monoclinic V$_2$La$_5$O$_{12}$ (#5) was studied in PBEsol+U, where its maximum e$_{31}$,f equals 1.16 C m⁻² and its largest piezoelectric energy harvesting (PEH) figure of merit equals 6.3 GPa.